DFT-r2SCAN gives potassium tetrafluoropalladate(II) (K2PdF4) (C2/m) a static dielectric constant of 5.